Calculated properties

the rhombohedral RbDyS$_2$(10$\bar{1}$4)/orthorhombic BaI$_2$(001) heterojunction was studied in r²SCAN+rVV10 with HSE06 band edges (remark: 4f levels left out), where its valence offset (film less substrate) equals 0.503 eV and its conduction offset (film less substrate) equals -0.254 eV.
Within r²SCAN+rVV10 with HSE06 band edges, Pnma Sb2Se3(101) on Cmcm BaCu4S3(011) is found to have a valence offset (film less substrate) of -0.89 eV and a conduction offset (film less substrate) of -0.42 eV.
the cubic GaP(110)/tetragonal ZnGeAs$_2$(110) heterojunction was studied in r²SCAN+rVV10 (remark: not checked against measurements), where its valence offset (film less substrate) equals -0.56 eV and its conduction offset (film less substrate) equals 0.62 eV.
the cubic ZnS(110)/fluorite CaF$_2$(110) heterojunction, coincidence cell 2 was studied in r²SCAN+rVV10 with HSE06 band edges, where its valence offset (film less substrate) equals 4.20 eV and its conduction offset (film less substrate) equals -1.88 eV.
the trigonal BaMg$_2$P$_2$(0001)/cubic GaSb(111)B heterojunction, coincidence cell 2 was studied in r²SCAN+rVV10 with HSE06 band edges, where its valence offset (film less substrate) equals -1.30 eV and its conduction offset (film less substrate) equals -0.154 eV.
the tetragonal AgAlSe$_2$(101)/tetragonal MgSiAs$_2$(101) heterojunction, coincidence cell 2 was studied in HSE (remark: this method missed its lab check), where its valence offset (film less substrate) equals -0.06 eV and its conduction offset (film less substrate) equals 0.50 eV.
the monoclinic AlGa$_3$N$_4$(010) [wurtzite (11-20)]/hexagonal GaN(11$\bar{2}$0) heterojunction was studied in r²SCAN+rVV10 with HSE06 band edges, where its valence offset (film less substrate) equals -0.301 eV and its conduction offset (film less substrate) equals 0.232 eV. Measurements on the interface of GaN with Al0.25Ga0.75N find a conduction band offset of 0.36 eV (in size).
Within r²SCAN+rVV10 with dielectric-dependent hybrid r²SCAN band edges, the cubic AlP(111)A/cubic GaP(111)B heterojunction, coincidence cell 3 (remark: not checked against measurements) is found to have a valence offset (film less substrate) of -0.69 eV and a conduction offset (film less substrate) of -0.45 eV. In the lab, the interface of AlP with GaP (zincblende) shows a valence band offset of 0.55 eV (GaP's edge is the higher).
Within r²SCAN+rVV10 with HSE06 band edges, the tetragonal MgF$_2$(100)/orthorhombic LaGaO$_3$(100) heterojunction is found to have a valence offset (film less substrate) of -2.41 eV and a conduction offset (film less substrate) of 1.72 eV.
P-43m Cu3VSe4(100) on I-42m Ag2ZnSnS4(001) was studied in r²SCAN+rVV10 with HSE06 band edges, where its valence offset (film less substrate) equals 0.19 eV and its conduction offset (film less substrate) equals 0.56 eV.
P-4m2 InGaSb2(112) [zincblende (110)] on I-42d CuInTe2(110), fit 2 was studied in r²SCAN+rVV10 with HSE06 band edges (remark: not checked against measurements), where its valence offset (film less substrate) equals 0.46 eV and its conduction offset (film less substrate) equals -0.25 eV.
P-3m1 BaMg2Bi2(0001) on R-3 MgTiO3(01-12), fit 2 was studied in r²SCAN+rVV10 with HSE06 band edges, where its valence offset (film less substrate) equals 4.49 eV and its conduction offset (film less substrate) equals -0.205 eV.
Within r²SCAN+rVV10 with HSE06 band edges, R-3m NaErS2(0001) on P21/c La2SiO5(100) (remark: 4f levels left out) is found to have a valence offset (film less substrate) of 1.87 eV and a conduction offset (film less substrate) of -1.24 eV.
the monoclinic SrNb$_2$O$_6$(101)/tetragonal CdAs$_2$(110) heterojunction was studied in r²SCAN+rVV10 with HSE06 band edges, where its valence offset (film less substrate) equals -3.72 eV and its conduction offset (film less substrate) equals -0.118 eV.
Within r²SCAN+rVV10 with HSE06 band edges, the anti-Ruddlesden–Popper Ca$_4$Bi$_2$O(001)/trigonal SiO$_2$(01$\bar{1}$1) heterojunction is found to have a valence offset (film less substrate) of 5.42 eV and a conduction offset (film less substrate) of -1.53 eV.
Within r²SCAN+rVV10 with HSE06 band edges, the tetragonal AlInP$_2$(100) [zincblende (110)]/orthorhombic Ca$_3$AsN(100) heterojunction is found to have a valence offset (film less substrate) of 0.42 eV and a conduction offset (film less substrate) of 0.98 eV.
Within r²SCAN+rVV10 with HSE06 band edges, P63/mmc LaSeF(10-10) on P4/nmm BaHCl(101) is found to have a valence offset (film less substrate) of 0.843 eV and a conduction offset (film less substrate) of -1.14 eV.
F-43m ZnS(100) on C2221 Y3TaO7(010), fit 2 was studied in r²SCAN+rVV10 with HSE06 band edges, where its valence offset (film less substrate) equals 0.692 eV and its conduction offset (film less substrate) equals -0.969 eV.
Within r²SCAN+rVV10 with HSE06 band edges, the cubic KZnF$_3$(100)/rhombohedral AgScO$_2$(01$\bar{1}$2) heterojunction is found to have a valence offset (film less substrate) of -2.41 eV and a conduction offset (film less substrate) of 0.44 eV.
Within r²SCAN+rVV10 with HSE06 band edges, the tetragonal TlSe(211)/cubic RbAu(110) heterojunction is found to have a valence offset (film less substrate) of -0.0688 eV and a conduction offset (film less substrate) of 0.274 eV.
Within r²SCAN+rVV10 with HSE06 band edges, Fm-3m RbF(100) on R-3m NaHoS2(10-14) (remark: 4f levels left out) is found to have a valence offset (film less substrate) of -4.97 eV and a conduction offset (film less substrate) of -0.339 eV.
Within r²SCAN+rVV10 with HSE06 band edges, the cubic GaN(100)/cubic NaF(100) heterojunction is found to have a valence offset (film less substrate) of 5.37 eV and a conduction offset (film less substrate) of -0.465 eV.
Within r²SCAN+rVV10 with HSE06 band edges, the tetragonal ZrO$_2$(001)/tetragonal CaO$_2$(001) heterojunction is found to have a valence offset (film less substrate) of -1.60 eV and a conduction offset (film less substrate) of -1.02 eV.
Pbam Bi2Al4O9(100) on P4/nmm LaOF(100) was studied in r²SCAN+rVV10 with HSE06 band edges, where its valence offset (film less substrate) equals 0.26 eV and its conduction offset (film less substrate) equals -2.27 eV.
the orthorhombic Bi$_2$TeO$_5$(100)/CsCl-type TlCl(100) heterojunction was studied in r²SCAN+rVV10 with HSE06 band edges, where its valence offset (film less substrate) equals -0.91 eV and its conduction offset (film less substrate) equals -0.09 eV.
Within r²SCAN+rVV10 with HSE06 band edges, R-3 Ba2BiSbO6(10-11) on R-3m Al4C3(0001) is found to have a valence offset (film less substrate) of -0.507 eV and a conduction offset (film less substrate) of 0.0517 eV.
the orthorhombic Y$_3$TaO$_7$(100)/SiC(110) (F$\bar{4}$3m) heterojunction was studied in r²SCAN+rVV10 with HSE06 band edges, where its valence offset (film less substrate) equals -1.83 eV and its conduction offset (film less substrate) equals 1.01 eV.
the α-Mg$_3$Sb$_2$(0001)/rhombohedral YOF(0001) heterojunction was studied in r²SCAN+rVV10 with HSE06 band edges, where its valence offset (film less substrate) equals 5.64 eV and its conduction offset (film less substrate) equals -0.499 eV.
Within r²SCAN+rVV10 with HSE06 band edges, the orthorhombic Sb$_2$S$_3$(100)/monoclinic Pb$_2$O$_3$(100) heterojunction is found to have a valence offset (film less substrate) of 1.35 eV and a conduction offset (film less substrate) of 1.14 eV.
Within r²SCAN+rVV10 with HSE06 band edges, the cubic SrS(100)/half-Heusler TmNiSb(100) heterojunction, coincidence cell 2 (remark: 4f levels left out) is found to have a valence offset (film less substrate) of -3.25 eV and a conduction offset (film less substrate) of -0.219 eV.
F-43m BeS(110) on P-3m1 CaMg2Bi2(10-11) was studied in r²SCAN+rVV10 with HSE06 band edges, where its valence offset (film less substrate) equals -3.74 eV.
the trirutile MgSb$_2$O$_6$(100)/TiO$_2$(100) (P4$_2$/mnm) heterojunction was studied in r²SCAN+rVV10 with HSE06 band edges, where its valence offset (film less substrate) equals -0.425 eV and its conduction offset (film less substrate) equals -0.528 eV.